Computed values

Within HSE, Cu_i in Hf0.1667Si0.1667O0.6667 glass (remark: this method missed its lab check; a learned potential made the glass; often inside a band) is found to have a standard deviation over sites of the vertical level above valence band (charge +1 to +2) of 0.14 eV.
Ag_i in Hf0.3333O0.6667 glass was studied in HSE (remark: this method missed its lab check; a learned potential made the glass; only 2 of 6 sites gave a value), where its standard deviation over sites of the vertical level above valence band (charge +2 to +3) equals 0.04 eV.
Zr_La in La0.1818Si0.1818O0.6364 glass was studied in HSE (remark: this method missed its lab check; a learned potential made the glass), where its standard deviation over sites of the vertical level above valence band (charge 0 to +1) equals 0.62 eV.
Within HSE, Pd_Zr in Zr0.3333O0.6667 glass (remark: this method missed its lab check; a learned potential made the glass; often inside a band) is found to have a standard deviation over sites of the vertical level above valence band (charge -2 to -3) of 0.25 eV.